Calculated properties

| Formula | Space group | Functional | Result |
|---|---|---|---|
| orthorhombic Al6Ru5Mg | Immm | r2SCAN | G 111 GPa; Young's modulus (Y) 278 GPa; Poisson ratio 0.25; D_calc 6.98 g/cm^3; bulk modulus (K) 186 GPa; universal elastic anisotropy index 0.12 |
| tetragonal Sn3AlZr12 | P4/mmm | r2SCAN | G 43.7 GPa; Young's modulus (Y) 115 GPa; Poisson ratio 0.32; D_calc 6.98 g/cm^3; bulk modulus (K) 104 GPa; universal elastic anisotropy index 2.9 |
| TaV4H4 | I4/m | r2SCAN+rVV10 | G 67 GPa; Young's modulus (Y) 181 GPa |
| Mg2Ti2Ir3 | R-3m | r2SCAN | G 61.8 GPa; Young's modulus (Y) 161 GPa; Poisson ratio 0.31; D_calc 10.2 g/cm^3; bulk modulus (K) 137 GPa; universal elastic anisotropy index 0.39 |
| triclinic Zn3HgAg2Tl2As4Se12 | P1 | r2SCAN | G 14 GPa; Young's modulus (Y) 37 GPa |
| cubic RuMnSrKO6 | F-43m | r2SCAN | G 98 GPa; Young's modulus (Y) 243 GPa |
| rhombohedral MoZnMg2O6 | R3 | r2SCAN | G 56.6 GPa; Young's modulus (Y) 140 GPa; Poisson ratio 0.23; D_calc 4.66 g/cm^3; bulk modulus (K) 78.9 GPa; universal elastic anisotropy index 1.4 |
| orthorhombic InPd2 | Pnma | r2SCAN | G 38.3 GPa; Young's modulus (Y) 106 GPa; Poisson ratio 0.38; D_calc 11 g/cm^3; bulk modulus (K) 146 GPa; universal elastic anisotropy index 1.3 |
| Ti2TaMo3 | Cmmm | r2SCAN | G 30.1 GPa; Young's modulus (Y) 85.9 GPa; Poisson ratio 0.43; D_calc 9.74 g/cm^3; bulk modulus (K) 196 GPa; universal elastic anisotropy index 1.2 |
| hexagonal Mg9Si5 | P6_3/m | r2SCAN | G 42.6 GPa; Young's modulus (Y) 104 GPa; Poisson ratio 0.22; D_calc 2.20 g/cm^3; bulk modulus (K) 62.2 GPa; universal elastic anisotropy index 0.58 |
| rhombohedral AlNi8Zr3 | R3m | r2SCAN | G 77.3 GPa; Young's modulus (Y) 203 GPa; Poisson ratio 0.31; D_calc 8.02 g/cm^3; bulk modulus (K) 181 GPa; universal elastic anisotropy index 0.16 |
| tetragonal LaSrON | P4/mmm | r2SCAN | G 66.4 GPa; Young's modulus (Y) 166 GPa; Poisson ratio 0.25; D_calc 5.93 g/cm^3; bulk modulus (K) 112 GPa; universal elastic anisotropy index 0.01 |
| tetragonal NiBi2O6 | P4_2/mnm | r2SCAN+U | G 67 GPa; Young's modulus (Y) 175 GPa |
| trigonal Mo2MgN4H2 | P-3m1 | r2SCAN+rVV10 | G 104 GPa; Young's modulus (Y) 247 GPa |
| monoclinic NbFeTe3 | P2_1/m | r2SCAN+rVV10 | G 20.8 GPa; Young's modulus (Y) 49.9 GPa; Poisson ratio 0.20; D_calc 6.59 g/cm^3; bulk modulus (K) 24.9 GPa; universal elastic anisotropy index 1.3 |
| zinc-blende SnGe | - | r2SCAN | G 36.3 GPa; Young's modulus (Y) 89.1 GPa; Poisson ratio 0.23; D_calc 5.52 g/cm^3; bulk modulus (K) 54.5 GPa; universal elastic anisotropy index 0.41 |
| tetragonal Sn2ZnPt9 | P4/mmm | r2SCAN | G 74.1 GPa; Young's modulus (Y) 200 GPa; Poisson ratio 0.35; D_calc 18.1 g/cm^3; bulk modulus (K) 226 GPa; universal elastic anisotropy index 0.09 |
| CdGa10O16 | R3m | r2SCAN | G 70 GPa; Young's modulus (Y) 186 GPa |
| skutterudite Pt4NdGe12 | - | r2SCAN | G 21.8 GPa; Young's modulus (Y) 61.6 GPa; Poisson ratio 0.41; D_calc 9.23 g/cm^3; bulk modulus (K) 119 GPa; universal elastic anisotropy index 1.5 |
| monoclinic Hf2P2O12S | Cc | r2SCAN | G 35.4 GPa; Young's modulus (Y) 92.3 GPa; Poisson ratio 0.30; D_calc 4.15 g/cm^3; bulk modulus (K) 62.8 GPa; universal elastic anisotropy index 2.4 |
| monoclinic AlZn2Ag8 | C2/m | r2SCAN | G 29.0 GPa; Young's modulus (Y) 79.9 GPa; Poisson ratio 0.37; D_calc 9.37 g/cm^3; bulk modulus (K) 106 GPa; universal elastic anisotropy index 3.0 |
| Na3Cu4O8 | C2/m | r2SCAN | G 33 GPa; Young's modulus (Y) 84 GPa |
| SrRh4B4 | P42/n | r2SCAN | G 86.2 GPa; Young's modulus (Y) 227 GPa; Poisson ratio 0.31; D_calc 7.87 g/cm^3; bulk modulus (K) 199 GPa; universal elastic anisotropy index 0.23 |
| RhIrZn4Ge2 | P-6m2 | r2SCAN | G 55.7 GPa; Young's modulus (Y) 148 GPa; Poisson ratio 0.33; D_calc 9.53 g/cm^3; bulk modulus (K) 142 GPa; universal elastic anisotropy index 0.89 |